Calculated properties

r²SCAN+U+rVV10 run on hexagonal molybdenum(IV) fluoride (P6₃/m, no. 176) finished: FM stabilisation energy against the most favourable competing order = -38.4 meV per magnetic atom